| Crystal | Space group | System | Method | Calculated band gap [eV] |
|---|---|---|---|---|
| MgCdTe2 | P-3m1 | 1/1 superlattice | r2SCAN | 0.4 |